First-principles data

When the 4H-SiC–a-Pr0.8Hf0.2O1.6 interface is calculated with dielectric-dependent PBE0 (remark: a learned potential made the glass; 4f levels left out), the calculated E_g,ins is 5.241 eV.

When CuPtCe2Mg4 (Amm2) (+3.38% shear strain between [100] and [010]) is calculated with mBEEF, the magnetic moment is 0.3 μB per atom.